Simulation summary

NbCrGaC (P-3m1) by r²SCAN -> energy above hull 55 meV/atom, cohesive energy 5.42 eV/atom, states at Fermi level 0.38 per eV per atom, unenhanced Sommerfeld coefficient 3.60 mJ/(mol K²), density 7.02 g/cm³
In₂MnSbO₈ (Cmmm) by r2SCAN+U -> energy above hull 147 meV/atom, states at Fermi level 0.17 per eV per atom, unenhanced Sommerfeld coefficient 4.9 mJ/(mol K²), density 6.27 g/cm³, formation energy with spin-orbit coupling -1.634 eV/atom
ZnPdHf₂ (P4/mmm) by r²SCAN -> energy above hull 72 meV/atom, cohesive energy 4.98 eV/atom, states at Fermi level 0.77 per eV per atom, unenhanced Sommerfeld coefficient 7.28 mJ/(mol K²), density 12.28 g/cm³, formation energy with spin-orbit coupling -0.405 eV/atom
Ba2Pd (Pnma) by r²SCAN -> energy above hull 81 meV/atom, cohesive energy 3.10 eV/atom, states at Fermi level 0.77 per eV per atom, unenhanced Sommerfeld coefficient 5.43 mJ/(mol K²), density 5.56 g/cm³
Ni2PtSb (P4/mmm) by r²SCAN -> energy above hull 101 meV/atom, cohesive energy 4.53 eV/atom, states at Fermi level 0.48 per eV per atom, unenhanced Sommerfeld coefficient 4.56 mJ/(mol K²), density 12.89 g/cm³, formation energy with spin-orbit coupling -0.128 eV/atom
Ba2ZnAl4Ge3 (P-4m2) by r²SCAN -> energy above hull 92 meV/atom, cohesive energy 3.51 eV/atom, states at Fermi level 0.25 per eV per atom, unenhanced Sommerfeld coefficient 5.9 mJ/(mol K²), density 4.87 g/cm³
MnBi₂SbO₈ (Cmmm) by r2SCAN+U -> energy above hull 156 meV/atom, states at Fermi level 0.19 per eV per atom, unenhanced Sommerfeld coefficient 5.4 mJ/(mol K²), density 7.63 g/cm³, formation energy with spin-orbit coupling -1.337 eV/atom
In₂IrSc₈ (Immm) by r²SCAN -> energy above hull 60 meV/atom, cohesive energy 4.48 eV/atom, states at Fermi level 0.67 per eV per atom, unenhanced Sommerfeld coefficient 17.4 mJ/(mol K²), density 5.24 g/cm³, formation energy with spin-orbit coupling -0.467 eV/atom
Fe2Pd8Pt (Immm) by r²SCAN -> energy above hull 84 meV/atom, cohesive energy 4.42 eV/atom, states at Fermi level 0.53 per eV per atom, unenhanced Sommerfeld coefficient 13.9 mJ/(mol K²), density 11.62 g/cm³, formation energy with spin-orbit coupling -0.071 eV/atom
Al₄AgYGe₂ (R3̄m) by r²SCAN -> energy above hull 0.0 meV/atom, cohesive energy 3.96 eV/atom, states at Fermi level 0.18 per eV per atom, unenhanced Sommerfeld coefficient 3.36 mJ/(mol K²), density 4.71 g/cm³
Zr2Au6Al (C2/m) by r²SCAN -> energy above hull 35 meV/atom, cohesive energy 4.47 eV/atom, states at Fermi level 0.27 per eV per atom, unenhanced Sommerfeld coefficient 5.67 mJ/(mol K²), density 14.14 g/cm³, formation energy with spin-orbit coupling -0.547 eV/atom
In₃La₅Ca (P6̄2m) by r²SCAN -> energy above hull 0.0 meV/atom, cohesive energy 3.73 eV/atom, states at Fermi level 0.36 per eV per atom, unenhanced Sommerfeld coefficient 7.65 mJ/(mol K²), density 6.05 g/cm³
CaY2Bi2 (P4/mbm) by r2SCAN+rVV10 -> energy above hull 74 meV/atom, cohesive energy 4.12 eV/atom, states at Fermi level 0.27 per eV per atom, unenhanced Sommerfeld coefficient 3.20 mJ/(mol K²), density 7.01 g/cm³, formation energy with spin-orbit coupling -0.893 eV/atom
Sc₈PTe₄S₃ (R3̄m) by r²SCAN -> energy above hull 42 meV/atom, cohesive energy 5.03 eV/atom, states at Fermi level 0.36 per eV per atom, unenhanced Sommerfeld coefficient 13.8 mJ/(mol K²), density 4.82 g/cm³, formation energy with spin-orbit coupling -1.676 eV/atom
Co₂YBaO₅ (P1) by r2SCAN+U -> energy above hull 33 meV/atom, states at Fermi level 0.07 per eV per atom, unenhanced Sommerfeld coefficient 1.35 mJ/(mol K²), density 6.17 g/cm³
Bi₂KRb₄Cs (P6̄m2) by r2SCAN+rVV10 -> energy above hull 39 meV/atom, cohesive energy 1.74 eV/atom, states at Fermi level 0.03 per eV per atom, unenhanced Sommerfeld coefficient 0.64 mJ/(mol K²), density 3.82 g/cm³, formation energy with spin-orbit coupling -0.472 eV/atom
Al₃Ca₂Ge (R3̄m) by r²SCAN -> energy above hull 53 meV/atom, cohesive energy 3.55 eV/atom, states at Fermi level 0.38 per eV per atom, unenhanced Sommerfeld coefficient 5.46 mJ/(mol K²), density 3.13 g/cm³
ScNb2Rh9 (P4/mmm) by r²SCAN -> energy above hull 5 meV/atom, cohesive energy 6.09 eV/atom, states at Fermi level 0.62 per eV per atom, unenhanced Sommerfeld coefficient 17.4 mJ/(mol K²), density 10.98 g/cm³
Al₂Ni₈Si (C2/m) by r²SCAN -> energy above hull 77 meV/atom, cohesive energy 4.84 eV/atom, states at Fermi level 0.77 per eV per atom, unenhanced Sommerfeld coefficient 20.0 mJ/(mol K²), density 7.64 g/cm³
Zr₂Se (C2/m) by r²SCAN -> energy above hull 95 meV/atom, cohesive energy 5.60 eV/atom, states at Fermi level 0.78 per eV per atom, unenhanced Sommerfeld coefficient 5.52 mJ/(mol K²), density 6.33 g/cm³
PtYb₂ (Pnma) by r²SCAN -> energy above hull 0.0 meV/atom, cohesive energy 4.24 eV/atom, states at Fermi level 0.68 per eV per atom, unenhanced Sommerfeld coefficient 4.83 mJ/(mol K²), density 12.29 g/cm³, formation energy with spin-orbit coupling -1.001 eV/atom
Sc3Mg2Ag (P4/mmm) by r²SCAN -> energy above hull 6 meV/atom, cohesive energy 3.18 eV/atom, states at Fermi level 0.73 per eV per atom, unenhanced Sommerfeld coefficient 10.26 mJ/(mol K²), density 3.65 g/cm³
CdLi₂K₃F₉ (P3̄m1) by r²SCAN -> energy above hull 43 meV/atom, cohesive energy 3.50 eV/atom, states at Fermi level 0.57 per eV per atom, unenhanced Sommerfeld coefficient 20.2 mJ/(mol K²), density 3.41 g/cm³
Pd6AgAu5 (Cmmm) by r²SCAN -> energy above hull 28 meV/atom, cohesive energy 3.80 eV/atom, states at Fermi level 0.58 per eV per atom, unenhanced Sommerfeld coefficient 16.4 mJ/(mol K²), density 14.72 g/cm³, formation energy with spin-orbit coupling -0.086 eV/atom